DFT results

compound	space group	method	result
Co6Ni5Ir	Cmmm	DFT-r2SCAN	N_3d(EF) of Co in states/(eV·Co atom) 0.83; N_3d(EF) of Ni in states/(eV·Ni atom) 0.56; N_5d(EF) of Ir in states/(eV·Ir atom) 0.51
YNbPt6	P4/mmm, #123	DFT-r2SCAN	N_4d(EF) of Y in states/(eV·Y atom) 0.023; N_4d(EF) of Nb in states/(eV·Nb atom) 0.78; N_5d(EF) of Pt in states/(eV·Pt atom) 0.068